DFT results

tetragonal K$_2$Ge$_3$O$_7$ (space group No. 136); r2SCAN+rVV10; cell volume (48 atoms): 739.7 Å³
orthorhombic Ir$_2$CdAl (space group No. 65); r2SCAN+SOC; conventional cell volume (Z = 2): 119.8 Å³; volume per atom: 14.98 Å³
Mn2FeTaO6 (space group R3); r2SCAN+U; unit cell volume (hexagonal axes, 30 atoms): 339.6 Å³
Ag3PO4 (space group P-43n); RPBE; volume of the unit cell: 241.6 Å³; number of atoms in the cell: 16; volume per atom: 15.10 Å³
orthorhombic AuAsS (space group No. 29); HSE06+D3; unit cell volume (Z = 4): 248.0 Å³; volume per atom: 20.67 Å³
bcc Fe (space group No. 229); EAM (force field); unit-cell volume: 23.54 Å³; number of atoms in the cell: 2; volume per atom: 11.77 Å³
NbCo3 (space group P63mc); AM05; volume of the conventional unit cell (Z = 6): 283.4 Å³; volume per atom: 11.81 Å³
ScPtAg (space group I4mm); HISS; conventional cell volume: 107.0 Å³; number of atoms in the cell: 6; volume per atom: 17.84 Å³
La8SbPTe6 (space group C2/m); GGA-PBEsol; unit cell volume: 1023 Å³; number of formula units Z: 2
Cu3ZrO4 (space group P1); r²SCAN; cell volume V (Z = 10): 931.2 Å³
monoclinic HgNO$_3$ (space group No. 14); r2SCAN+rVV10; conventional cell volume (Z = 4): 287.4 Å³; volume per atom: 14.37 Å³
NiGa2O4 (space group Imma); r2SCAN+U; volume of the conventional unit cell (Z = 4): 289.8 Å³; volume per atom: 10.35 Å³
orthorhombic V$_5$Ge (space group No. 65); LDA; cell volume (Z = 2): 151.9 Å³; volume per atom: 12.66 Å³
hexagonal Hf$_3$FeAl$_3$Si$_2$ (space group No. 189); r²SCAN; unit-cell volume (Z = 1): 144.4 Å³; volume per atom: 16.04 Å³
trigonal Mo$_5$W$_4$ (space group No. 164); HSE; cell volume: 140.3 Å³; number of formula units Z: 1
tetragonal CaPbMo$_2$O$_8$ (space group No. 82); HSE; cell volume: 340.4 Å³; number of atoms in the cell: 24; volume per atom: 14.18 Å³
rhombohedral ordered PbS$_{0.75}$Te$_{0.25}$ (space group No. 160); r²SCAN; cell volume (hexagonal axes): 809.9 Å³; number of atoms in the cell: 24; volume per atom: 33.75 Å³
monoclinic K$_2$GeBr$_4$ (space group No. 12); GGA-PBEsol; conventional cell volume (Z = 2): 433.7 Å³
rhombohedral YBiTe$_3$ (space group No. 160); HSE06+D3; cell volume V (hexagonal axes): 480.5 Å³; number of formula units Z: 3
Na2In2(HPO4)4·H2O (space group P-1); r²SCAN; unit cell volume: 702.5 Å³; number of formula units Z: 2; volume per atom: 11.33 Å³
trigonal Cd$_2$HgS$_2$Se (space group No. 156); LDA; cell volume: 153.2 Å³; number of formula units Z: 1; volume per atom: 25.53 Å³
BeCu2SiS4 (space group Aem2); LDA; unit cell volume (Z = 4): 506.7 Å³
hexagonal Ni$_4$HgGe (space group No. 187); WC; cell volume V (Z = 1): 75.70 Å³
hexagonal TiIr$_3$ (space group No. 194); r2SCAN+SOC; volume of the conventional unit cell: 114.6 Å³; number of formula units Z: 2